Simulation summary

crystal & symmetry & system & functional & result \\
\hline
hexagonal C1 Cr2 N1 & P6$_3$/mmc & (10$\bar{1}$2) slab & r²SCAN & surface formation energy 2.00 J m-2 \\
monoclinic Ni3 Pt4 V2 & C2/m & - & r²SCAN & magnetic moment per atom 0.00 μB per atom \\